Calculated properties

tetragonal IrK4O5 in I4, No. 79
functional: r2SCAN meta-GGA
splitting between the top valence band and the next same-spin band: 0.00 eV